Computed values

NaIr2Si2 (I4/mmm) was studied in a learned potential, harmonic, at constant volume, on a structure that the potential relaxed and DFT didn't, where its harmonic heat capacity at 298 K by a learned potential equals 109.5 J/(mol K).
LiSrAlAs2 (I-4m2) (element: Sr) was studied in a learned potential, harmonic, at constant volume, on a structure that the potential relaxed and DFT didn't, where its harmonic heat capacity at 298 K by a learned potential equals 112.0 J/(mol K).
Within a learned potential, harmonic, at constant volume, on a structure that the potential relaxed and DFT didn't, γ-zirconium monohydride (ZrH) (element: H) is found to have a harmonic heat capacity at 298 K by a learned potential of 25.8 J/(mol K).
NaLaMgTeO6 (R3) was studied in a learned potential, harmonic, at constant volume, on a structure that the potential relaxed and DFT didn't, where its harmonic heat capacity at 298 K by a learned potential equals 190 J/(mol K).
Ti2TaGe (P4/mmm) was studied in a learned potential, harmonic, at constant volume, on a structure that the potential relaxed and DFT didn't, where its harmonic heat capacity at 298 K by a learned potential equals 92.4 J/(mol K).
IrSi2 (Fm-3m) was studied in a learned potential, harmonic, at constant volume, on a structure that the potential relaxed and DFT didn't, where its harmonic heat capacity at 298 K by a learned potential equals 66.0 J/(mol K).
Within a learned potential, harmonic, at constant volume, on a structure that the potential relaxed and DFT didn't, CsNa2Li2Cl5 (Amm2) is found to have a harmonic heat capacity at 298 K by a learned potential of 234 J/(mol K).
Within a learned potential, harmonic, at constant volume, on a structure that the potential relaxed and DFT didn't, Cs3RbCu3Cd5Sb15 (R3) (element: Cs) is found to have a harmonic heat capacity at 298 K by a learned potential of 656 J/(mol K).
Cs4Pb3F10 (Pc) was studied in a learned potential, harmonic, at constant volume, on a structure that the potential relaxed and DFT didn't, where its harmonic heat capacity at 298 K by a learned potential equals 403 J/(mol K).
Within a learned potential, harmonic, at constant volume, on a structure that the potential relaxed and DFT didn't, sodium zinc fluoride (NaZnF3) (R3) is found to have a harmonic heat capacity at 298 K by a learned potential of 109.5 J/(mol K).
Within a learned potential, harmonic, at constant volume, on a structure that the potential relaxed and DFT didn't, Ba3CdON2 (P4/mmm) is found to have a harmonic heat capacity at 298 K by a learned potential of 159.6 J/(mol K).
Within a learned potential, harmonic, at constant volume, on a structure that the potential relaxed and DFT didn't, Ti4NbC4N (R-3m) is found to have a harmonic heat capacity at 298 K by a learned potential of 172 J/(mol K).
Within a learned potential, harmonic, at constant volume, on a structure that the potential relaxed and DFT didn't, Ca3PN (Pnma) is found to have a harmonic heat capacity at 298 K by a learned potential of 110.0 J/(mol K).
KGaS2 (C2/c) was studied in a learned potential, harmonic, at constant volume, on a structure that the potential relaxed and DFT didn't, where its harmonic heat capacity at 298 K by a learned potential equals 90.8 J/(mol K).
Within a learned potential, harmonic, at constant volume, on a structure that the potential relaxed and DFT didn't, Ca2MgCd3 (P63/mmc) is found to have a harmonic heat capacity at 298 K by a learned potential of 145.2 J/(mol K).
In(SH)S (Pmn21) was studied in a learned potential, harmonic, at constant volume, on a structure that the potential relaxed and DFT didn't, where its harmonic heat capacity at 298 K by a learned potential equals 77.6 J/(mol K).
thallium(I) borohydride (TlBH4) (P42/nmc) was studied in a learned potential, harmonic, at constant volume, on a structure that the potential relaxed and DFT didn't, where its harmonic heat capacity at 298 K by a learned potential equals 69.0 J/(mol K).
SrAgAs (P63/mmc) (element: Sr) was studied in a learned potential, harmonic, at constant volume, on a structure that the potential relaxed and DFT didn't, where its harmonic heat capacity at 298 K by a learned potential equals 72.6 J/(mol K).
Mg2B3H13 (Cc) was studied in a learned potential, harmonic, at constant volume, on a structure that the potential relaxed and DFT didn't, where its harmonic heat capacity at 298 K by a learned potential equals 184 J/(mol K).
Within a learned potential, harmonic, at constant volume, on a structure that the potential relaxed and DFT didn't, AuAlGeSe4 (Pc) (element: Au) is found to have a harmonic heat capacity at 298 K by a learned potential of 161.7 J/(mol K).
Na2BeSi3 (Pmma) was studied in a learned potential, harmonic, at constant volume, on a structure that the potential relaxed and DFT didn't, where its harmonic heat capacity at 298 K by a learned potential equals 127.8 J/(mol K).
K3Be2N5 (Aea2) was studied in a learned potential, harmonic, at constant volume, on a structure that the potential relaxed and DFT didn't, where its harmonic heat capacity at 298 K by a learned potential equals 176 J/(mol K).
Within a learned potential, harmonic, at constant volume, on a structure that the potential relaxed and DFT didn't, wurtz-stannite Li2CdSiS4 is found to have a harmonic heat capacity at 298 K by a learned potential of 167.2 J/(mol K).
CsErZnTe3 (Cmcm) (element: Cs) was studied in a learned potential, harmonic, at constant volume, on a structure that the potential relaxed and DFT didn't, where its harmonic heat capacity at 298 K by a learned potential equals 146.4 J/(mol K).